Calculated properties

[r2SCAN+SOC] tantalum niobium molybdenum carbide (TaNb2MoC4) in P1, no. 1, ordered variant in Cm (remark: doubtful: it includes the strain energy of another functional's geometry): energy relative to the C2/m order = -2.721 meV/atom
[r2SCAN+D3(BJ)] HfTiSe4 in C2/c: energy relative to the C2/m order = -0.276 meV/atom